First-principles data

Within r²SCAN with HSE06 band edges, Sn vacancy in BiSnSbO6 (P312) (remark: further charges may be stable) is found to have a transition level above valence band (+1/-1) of 0.58 eV, a transition level below conduction band (+1/-1) of 2.87 eV, a transition level above valence band (-1/-2) of 0.95 eV, a transition level below conduction band (-1/-2) of 2.50 eV, a transition level above valence band (-2/-4) of 1.01 eV and a transition level below conduction band (-2/-4) of 2.44 eV. Within HSE06, cuprite (cuprous oxide) is found to have a calculated band gap of 2.03 eV. Experiment gives it a band gap of 2.2 eV (direct). KTlHgSe2 (Pccm) was studied in r²SCAN+rVV10, where its electrons per atom (filled shells, K 3p) equals 6.0, its band centre from the valence band top (filled shells, K 3p) equals -13.79 eV, its electrons per atom (filled shells, Tl 6s) equals 2.0, its band centre from the valence band top (filled shells, Tl 6s) equals -4.54 eV, its electrons per atom (filled shells, Tl 6p) equals 1.0 and its electrons per atom (filled shells, Hg 5d) equals 9.9. Tl3PaPu3S8 (R-3m) was studied in r²SCAN+rVV10, where its sizes of spin moments (with spin-orbit coupling, Pa) equals 0.69 μB and its sizes of spin moments (with spin-orbit coupling, Pu) equals 4.57 μB. Within r2SCAN, MgTiIn2 (P4/mmm) is found to have a mean interband ε2 from 800 to 2500 nm of 28. Within r2SCAN, VPd2Ag (Cmmm) is found to have a density of states within about 0.4 eV of the Fermi level of 0.842 states/eV per atom. Ba5Sr3Ca2Zn2 (Imm2) was studied in PET-OMat-S (machine-learned potential), where its energy of formation equals -0.05 eV/atom. Hole transport in BaRh2B2 (I4/mmm) was studied in r²SCAN + SOC (remark: The undoped crystal's own electrons and holes change the coefficient by 10 μV/K or more up to 10²¹ per cm³ at 300 K, up to 10²¹ at 600 K and up to 10²¹ at 900 K, and the second set's often at heavier doping and lower temperature too. Those values hang on the overlap, and on giving electrons and holes the same relaxation time. r2SCAN can close a real gap), where its highest power factor over relaxation time (300 K) equals 4.0 ×10¹⁰ W/(m K² s), its highest power factor over relaxation time (600 K) equals 8.3 ×10¹⁰ W/(m K² s) and its highest power factor over relaxation time (900 K) equals 11 ×10¹⁰ W/(m K² s). Y5Cu2Au3Al15 (I4mm) was studied in r2SCAN, where its electrons per atom (filled shells, Al 3p) equals 2.3 and its band centre from the Fermi level (filled shells, Al 3p) equals -3.42 eV. Within r2SCAN, Rb2Al2Si3O10 (Fdd2) (at 300 kelvin) is found to have a lattice thermal conductivity (a) of 0.78 W/(m K), a lattice thermal conductivity (b) of 0.94 W/(m K) and a lattice thermal conductivity (c) of 1.8 W/(m K). MgSbF5 (P21/c) was studied in r2SCAN, where its mean electron mass equals 0.95 m_e. Within r²SCAN+rVV10, C10H13N5OS (C2) is found to have an electron mass (along b) of 4.3 m_e, an electron mass (at 22° from [10−1]) of 7.8 m_e and an electron mass (along [101]) of 25 m_e. MgLaCuAu (R3m) was studied in HSE06 (remark: doubtful: it includes the strain energy of another functional's geometry), where its energy of formation equals -0.49 eV/atom. Within LDA, W5Mo3 (P4/mmm) (remark: doubtful) is found to have a density of states within about 0.2 eV of the Fermi level of 0.467 states/eV per atom. Interstitial Ca diffusion in gallium antimonide (zinc-blende, q=+2) was studied in HSE06, where its migration barrier (in all three dimensions) equals 1.50 eV. Mn4SiO4(TeO3)Br2 (P21/m) was studied in r²SCAN+U+rVV10, where its mean on site force constant (Mn) equals 136 N/m, its mean on site force constant (Si) equals 699 N/m, its mean on site force constant (O) equals 244 N/m, its mean on site force constant (Te) equals 413 N/m and its mean on site force constant (Br) equals 57 N/m.